Simulation summary

formula; space group; functional; remark; result
Co2NiPtRu4; Amm2; DFT-PBEsol; -; "cell volume 200.0 Å³; number of atoms in the cell 16; volume per atom 12.50 Å³"
rorisite (CaClF); P4/nmm; PET-MAD-S 1.6+D3(BJ) (machine-learned potential); -; "cell volume 101.0 Å³; number of formula units Z 2"
AlPd; Pmmn; EAM (force field); doubtful: it relaxed to a cell whose proportions differ from the given one's by over 8%; volume of the unit cell (Z = 2) 62.67 Å³
Sm2CuCoO6; R-3; DFT-r2SCAN; -; "unit cell volume (hexagonal axes) 324.6 Å³; number of atoms in the cell 30"
F6KNaNi; F-43m; MS2; -; unit cell volume (Z = 4) 482.2 Å³
AlB4P5; R3m; GFN1-xTB (tight binding); -; "unit cell volume (hexagonal axes, Z = 3) 411.8 Å³; volume per atom 13.73 Å³"
ThCr2Si2-type Ir2LaSi2; -; DFT-PBEsol; -; cell volume (Z = 2) 172.4 Å³
ErOs2; Fd-3m; DFT-r2SCAN; -; volume of the unit cell (24 atoms) 422.8 Å³